When Sr2MnAlF9 (No. 4) is calculated with PBE+U (remark: another spin order may be lower), the net moment is 5.00 μB per formula unit.

When KBiO2 (P2/c) is calculated with DFT-r2SCAN, the net moment is 0.00 μB per formula unit.

We ran DFT-r2SCAN on Ta2TcMn (No. 225) and found that its net moment is 0.00 μB per formula unit.

We ran r²SCAN-L on Co4PtNi (No. 191) and found that its net moment is 8.20 μB per formula unit.

When CaMnCl4 (No. 10) is calculated with LDA+U (remark: other calculations of this phase find no net moment), the net moment is 5.00 μB per formula unit.

When UAl3Si (No. 10) is calculated with DFT-r2SCAN, the net moment is 0.00 μB per formula unit.

When Cs2SeS2 (Cmc21) is calculated with DFT-PBE, the net moment is 0.00 μB per formula unit.

When La2TiH2O4 (No. 139) is calculated with DFT-r2SCAN, the net moment is 0.00 μB per formula unit.